First-principles data

## Ca2CdSnCl8 (P2/m)
r²SCAN+rVV10 results
principal EFG component V$_{zz}$ at the Ca site: -0.76 ×10²¹ V/m²
asymmetry parameter of the electric field gradient at Ca: 0.76
magnitude of C$_{Q}$(Ca): 0.752 MHz
highest zero-field quadrupole resonance frequency of the Ca nuclei: 0.151 MHz
principal EFG component V$_{zz}$ at the Cd site: 1.83 ×10²¹ V/m²
asymmetry parameter of the electric field gradient at Cd: 0.88

## Sc$_{2}$MnRu$_{3}$ (P6$_{3}$/mmc, No. 194)
r2SCAN meta-GGA results
principal EFG component V$_{zz}$ at the Sc site: -0.07 ×10²¹ V/m²
asymmetry parameter of the electric field gradient at Sc: 0.40
magnitude of C$_{Q}$(Sc): 0.365 MHz
highest zero-field quadrupole resonance frequency of the Sc nuclei: 0.077 MHz
principal EFG component V$_{zz}$ at the Mn site: -3.90 ×10²¹ V/m²
asymmetry parameter of the electric field gradient at Mn: 0.04